Computed values

| compound | symmetry | theory | result |
|---|---|---|---|
| Rb₃PaU₂As₆ | C2/m, monoclinic | r2SCAN+rVV10 shifted to the HSE06 gap | refractive index extrapolated to infinite wavelength 3.15; high-frequency dielectric constant ε_∞ 9.94; RI at 589 nm 3.47; static electronic birefringence 0.818; birefringence at a wavelength of 589 nm 0.843; threshold energy for direct absorption of 1 per micrometer 1.48 eV |
| BaBe₂H₆ | C2/c, monoclinic | r2SCAN shifted to the HSE06 gap | refractive index extrapolated to infinite wavelength 1.89; high-frequency dielectric constant ε_∞ 3.57; RI at 589 nm 1.94; static electronic birefringence 0.061; birefringence at a wavelength of 589 nm 0.070; Abbe no. 26 |
| BaHg(SeO₄)₂ | R3̄, rhombohedral | r2SCAN shifted to the HSE06 gap | refractive index extrapolated to infinite wavelength 1.84; high-frequency dielectric constant ε_∞ 3.37; RI at 589 nm 1.87; static electronic birefringence 0.023; birefringence at a wavelength of 589 nm 0.024; Abbe no. 38 |
| MnThSe₃ | Cmcm, orthorhombic | r2SCAN shifted to the HSE06 gap | refractive index extrapolated to infinite wavelength 2.93; high-frequency dielectric constant ε_∞ 8.56; RI at 589 nm 3.32; static electronic birefringence 0.086; birefringence at a wavelength of 589 nm 0.057; threshold energy for direct absorption of 1 per micrometer 2.18 eV |
| RbF·2H₂O | Pmc2₁, orthorhombic | r2SCAN+rVV10 shifted to the HSE06 gap | refractive index extrapolated to infinite wavelength 1.39; high-frequency dielectric constant ε_∞ 1.93; RI at 589 nm 1.40; static electronic birefringence 0.005; birefringence at a wavelength of 589 nm 0.005; Abbe no. 92 |
| C₆H₂₆As₂Mn₃N₈S₆ | P1̄, triclinic | r2SCAN+rVV10 shifted to the HSE06 gap | refractive index extrapolated to infinite wavelength 1.96; high-frequency dielectric constant ε_∞ 3.84; RI at 589 nm 2.02; static electronic birefringence 0.128; birefringence at a wavelength of 589 nm 0.150; Abbe no. 20 |
| ZnV₃O(PO₄)₃ | P2₁/m, monoclinic | r2SCAN+U shifted to the HSE06 gap | refractive index extrapolated to infinite wavelength 1.80; high-frequency dielectric constant ε_∞ 3.24; RI at 589 nm 1.83; static electronic birefringence 0.064; birefringence at a wavelength of 589 nm 0.074; threshold energy for direct absorption of 1 per micrometer 3.42 eV |
| bismuth nickelate (BiNiO₃) | P2₁/m, monoclinic | r2SCAN+U shifted to the HSE06 gap | refractive index extrapolated to infinite wavelength 2.89; high-frequency dielectric constant ε_∞ 8.36; RI at 589 nm 2.44; static electronic birefringence 0.165; birefringence at a wavelength of 589 nm 0.341; threshold energy for direct absorption of 1 per micrometer 1.51 eV |
| LiVMoF₆ | P3̄1c, trigonal | r2SCAN+U shifted to the HSE06 gap | refractive index extrapolated to infinite wavelength 1.59; high-frequency dielectric constant ε_∞ 2.53; RI at 589 nm 1.61; static electronic birefringence 0.001; birefringence at a wavelength of 589 nm 0.001; Abbe no. 31 |
| Na₂Ni₂FeO₆ | C2/m, monoclinic | r2SCAN+U shifted to the HSE06 gap | refractive index extrapolated to infinite wavelength 2.30; high-frequency dielectric constant ε_∞ 5.28; RI at 589 nm 2.52; static electronic birefringence 0.654; birefringence at a wavelength of 589 nm 0.837; threshold energy for direct absorption of 1 per micrometer 2.31 eV |
| KAcHfO₄ | I4mm, tetragonal | r2SCAN shifted to the HSE06 gap | refractive index extrapolated to infinite wavelength 1.93; high-frequency dielectric constant ε_∞ 3.74; RI at 589 nm 1.97; static electronic birefringence 0.014; birefringence at a wavelength of 589 nm 0.013; Abbe no. 43 |
| RbNaAg₂Cl₄ | I222, orthorhombic | r2SCAN+rVV10 shifted to the HSE06 gap | refractive index extrapolated to infinite wavelength 1.79; high-frequency dielectric constant ε_∞ 3.19; RI at 589 nm 1.83; static electronic birefringence 0.079; birefringence at a wavelength of 589 nm 0.084; Abbe no. 25 |
| Rb₂ZnSi₂O₆ | C222₁, orthorhombic | r2SCAN shifted to the HSE06 gap | refractive index extrapolated to infinite wavelength 1.60; high-frequency dielectric constant ε_∞ 2.57; RI at 589 nm 1.61; static electronic birefringence 0.009; birefringence at a wavelength of 589 nm 0.009; Abbe no. 68 |
| Tl₂Mg(SeO₃)₂ | R3̄m, rhombohedral | r2SCAN shifted to the HSE06 gap | refractive index extrapolated to infinite wavelength 2.09; high-frequency dielectric constant ε_∞ 4.36; RI at 589 nm 2.16; static electronic birefringence 0.059; birefringence at a wavelength of 589 nm 0.054; Abbe no. 21 |
| C₄H₁₀HgS₂ | C2/c, monoclinic | r2SCAN+rVV10 shifted to the HSE06 gap | refractive index extrapolated to infinite wavelength 1.92; high-frequency dielectric constant ε_∞ 3.70; RI at 589 nm 1.98; static electronic birefringence 0.236; birefringence at a wavelength of 589 nm 0.266; Abbe no. 23 |
| C3H3IO2 | Cmce | r2SCAN+rVV10 shifted to the HSE06 gap | refractive index extrapolated to infinite wavelength 1.88; high-frequency dielectric constant ε_∞ 3.52; RI at 589 nm 1.95; static electronic birefringence 0.380; birefringence at a wavelength of 589 nm 0.443; Abbe no. 15 |